Compound  Symmetry  Case  Method  Result  measured
AgScO2  No. 12  -  r²SCAN  lowest photon energy hν with α ≥ 10 μm⁻¹ 3.288 eV; R at 589 nm 18.01 %; index of refraction at 589 nm 2.475; extinction coefficient at 589 nm 0.000; index of refraction at 193 nm 1.613; extinction coefficient at 193 nm 1.068  -
Na2LiSbSe4  No. 82  with the lattice vectors of Na2LiPSe4  HSE  lowest photon energy hν with α ≥ 10 μm⁻¹ 3.058 eV; R at 589 nm 18.78 %; index of refraction at 589 nm 2.530; extinction coefficient at 589 nm 0.000; index of refraction at 193 nm 2.018; extinction coefficient at 193 nm 1.747  -
beta-MoSi2  P6222  -  HSE  lowest photon energy hν with α ≥ 10 μm⁻¹ 1.685 eV; R at 589 nm 50.90 %; index of refraction at 589 nm 5.691; index of refraction at 193 nm 3.241; extinction coefficient at 193 nm 3.461  MoSi2 (I4/mmm): refractive index 4.752 (in the basal plane)
In4S2Se3Te  No. 6  at p = 3 GPa  HSE06+D3(BJ)  lowest photon energy hν with α ≥ 10 μm⁻¹ 2.346 eV; R at 589 nm 30.13 %; index of refraction at 589 nm 3.400; extinction coefficient at 589 nm 0.325; index of refraction at 193 nm 2.026; extinction coefficient at 193 nm 2.110  -
copper zinc silicon selenide (Cu2ZnSiSe4)  No. 31  at p = 0.5 GPa  HSE  lowest photon energy hν with α ≥ 10 μm⁻¹ 3.250 eV; R at 589 nm 24.55 %; index of refraction at 589 nm 2.963; extinction coefficient at 589 nm 0.057; index of refraction at 193 nm 2.643; extinction coefficient at 193 nm 1.559  -
Ba2Sr2SnS5  No. 8  -  GGA-PBEsol  lowest photon energy hν with α ≥ 10 μm⁻¹ 1.631 eV; index of refraction at 589 nm 2.433; index of refraction at 193 nm 1.947; extinction coefficient at 193 nm 1.568  -
4H-tin disulfide  -  -  r2SCAN+D3(BJ)  lowest photon energy hν with α ≥ 10 μm⁻¹ 2.752 eV; R at 589 nm 25.53 %; index of refraction at 589 nm 3.042; extinction coefficient at 589 nm 0.025; index of refraction at 193 nm 2.499; extinction coefficient at 193 nm 2.378  SnS2 (P-3m1): refractive index 2.16 (at 589 nm, least principal value)
BiSc3O6  No. 148  -  TASK  lowest photon energy hν with α ≥ 10 μm⁻¹ 4.915 eV; R at 589 nm 12.54 %; index of refraction at 589 nm 2.097; extinction coefficient at 589 nm 0.000; index of refraction at 193 nm 2.976; extinction coefficient at 193 nm 1.035  -
ZnHF  No. 31  with the lattice vectors of MgHF  TASK  lowest photon energy hν with α ≥ 10 μm⁻¹ 4.497 eV; R at 589 nm 8.734 %; index of refraction at 589 nm 1.839; extinction coefficient at 589 nm 0.000; index of refraction at 193 nm 1.354; extinction coefficient at 193 nm 0.588  -
antimonyl iodide (SbOI)  No. 129  -  r2SCAN+D4  lowest photon energy hν with α ≥ 10 μm⁻¹ 2.575 eV; R at 589 nm 29.21 %; index of refraction at 589 nm 3.352; extinction coefficient at 589 nm 0.007; index of refraction at 193 nm 1.247; extinction coefficient at 193 nm 2.034  -
Zr2HfGeO8  No. 82  (1+1) SL  HLE17  lowest photon energy hν with α ≥ 10 μm⁻¹ 4.820 eV; R at 589 nm 13.93 %; index of refraction at 589 nm 2.191; extinction coefficient at 589 nm 0.000; index of refraction at 193 nm 2.692; extinction coefficient at 193 nm 0.954  -
MgGa2GeO6  R3  on the lattice of MgGa2SnO6  r2SCAN0  lowest photon energy hν with α ≥ 10 μm⁻¹ 6.040 eV; R at 589 nm 8.571 %; index of refraction at 589 nm 1.828; extinction coefficient at 589 nm 0.000; index of refraction at 193 nm 2.125; extinction coefficient at 193 nm 0.215  -
CaNbVO6  Cm  +4.5% shear strain between [010] and [100]  GGA-PBEsol  lowest photon energy hν with α ≥ 10 μm⁻¹ 2.752 eV; index of refraction at 589 nm 2.624; extinction coefficient at 589 nm 0.000; index of refraction at 193 nm 1.885  -
Ga2Al3B3N8  No. 187  -  HSE06+D3(BJ)  lowest photon energy hν with α ≥ 10 μm⁻¹ 4.362 eV; R at 589 nm 11.39 %; index of refraction at 589 nm 2.019; extinction coefficient at 589 nm 0.000; index of refraction at 193 nm 2.438; extinction coefficient at 193 nm 0.659  -
YLuAl2O6  No. 164  -  SG4  lowest photon energy hν with α ≥ 10 μm⁻¹ 5.141 eV; R at 589 nm 11.71 %; index of refraction at 589 nm 2.040; extinction coefficient at 589 nm 0.000; index of refraction at 193 nm 2.612; extinction coefficient at 193 nm 0.793  -
Rb2GeBr3Cl2I  No. 8  Cm atomic arrangement with 60% mixed pairs  HSE  lowest photon energy hν with α ≥ 10 μm⁻¹ 2.327 eV; R at 589 nm 14.81 %; index of refraction at 589 nm 2.230; extinction coefficient at 589 nm 0.193; index of refraction at 193 nm 2.494; extinction coefficient at 193 nm 1.028  -
Cs3Rb3TeSe5  No. 157  (2+2) SL  HSE  lowest photon energy hν with α ≥ 10 μm⁻¹ 4.143 eV; R at 589 nm 10.64 %; index of refraction at 589 nm 1.968; extinction coefficient at 589 nm 0.012; index of refraction at 193 nm 1.955; extinction coefficient at 193 nm 1.295  -
pseudobrookite Ga2TiO5  -  -  revTPSS  lowest photon energy hν with α ≥ 10 μm⁻¹ 3.592 eV; R at 589 nm 15.66 %; index of refraction at 589 nm 2.310; extinction coefficient at 589 nm 0.000; index of refraction at 193 nm 2.355; extinction coefficient at 193 nm 1.475  -
LuSeO3F  No. 2  -  GGA-PBEsol  lowest photon energy hν with α ≥ 10 μm⁻¹ 4.496 eV; R at 589 nm 10.20 %; index of refraction at 589 nm 1.938; extinction coefficient at 589 nm 0.000; index of refraction at 193 nm 2.062; extinction coefficient at 193 nm 0.672  -
ordered Ba0.25Sr0.75O2  No. 25  [001], [100] shear strain component = +2.25%  GW (G0W0@PBEsol)  lowest photon energy hν with α ≥ 10 μm⁻¹ 6.744 eV; R at 589 nm 5.593 %; index of refraction at 589 nm 1.619; extinction coefficient at 589 nm 0.000; index of refraction at 193 nm 1.795; extinction coefficient at 193 nm 0.121  -
CsKS  No. 62  -  SCAN  lowest photon energy hν with α ≥ 10 μm⁻¹ 3.901 eV; R at 589 nm 11.55 %; index of refraction at 589 nm 2.030; extinction coefficient at 589 nm 0.000; index of refraction at 193 nm 1.542; extinction coefficient at 193 nm 1.114  -
SbNO2F6  No. 65  at p = 4 GPa  rev-vdW-DF2  lowest photon energy hν with α ≥ 10 μm⁻¹ 4.217 eV; R at 589 nm 6.836 %; index of refraction at 589 nm 1.708; extinction coefficient at 589 nm 0.000; index of refraction at 193 nm 1.953; extinction coefficient at 193 nm 0.363  -
RbNaPo  P4/nmm  -  WC  lowest photon energy hν with α ≥ 10 μm⁻¹ 2.464 eV; R at 589 nm 21.12 %; index of refraction at 589 nm 2.652; extinction coefficient at 589 nm 0.333; index of refraction at 193 nm 0.854; extinction coefficient at 193 nm 1.312  -